DFT results

formula, space group, functional, result, experiment
TaW3, Fm-3m, r²SCAN, mean linear CTE at 300 K 4.6 ppm/K; mean αL (300–1000 K) 4.8 ppm/K; mean linear CTE at 300 K (full QHA) 4.7 ppm/K; mode-averaged Grüneisen parameter ⟨γ⟩ at T = 300 K 1.62; thermal pressure coefficient γV at 300 K 3.9 MPa/K; relative volume increase due to zero-point motion 0.17 % of volume, -
stannite-type Cu₂CdGeTe₄, -, r²SCAN+rVV10, mean linear CTE at 300 K 9.2 ppm/K; mean αL (300–1000 K) 9.7 ppm/K; mean linear CTE at 300 K (full QHA) 9.8 ppm/K; electronic thermal expansion coefficient αel 0.1 ppm/K; mode-averaged Grüneisen parameter ⟨γ⟩ at T = 300 K 1.04; thermal pressure coefficient γV at 300 K 1.5 MPa/K, -
In1 O4 V1, #63, r²SCAN, mean linear CTE at 300 K 4.8 ppm/K; mean αL (300–1000 K) 6.0 ppm/K; mean linear CTE at 300 K (full QHA) 4.9 ppm/K; mode-averaged Grüneisen parameter ⟨γ⟩ at T = 300 K 0.51; thermal pressure coefficient γV at 300 K 1.1 MPa/K; relative volume increase due to zero-point motion 0.62 % of volume, -
Ga, #64, r²SCAN, mean linear CTE at 300 K 18.4 ppm/K; mean linear CTE at 300 K (full QHA) 21.0 ppm/K; electronic thermal expansion coefficient αel 0.1 ppm/K; mode-averaged Grüneisen parameter ⟨γ⟩ at T = 300 K 1.64; thermal pressure coefficient γV at 300 K 3.4 MPa/K; relative volume increase due to zero-point motion 0.56 % of volume, "linear thermal expansion coefficient 18 10⁻⁶/K (orthorhombic (oC8), 298 K), Grüneisen parameter 1.5 (orthorhombic, 293 K, approximate)"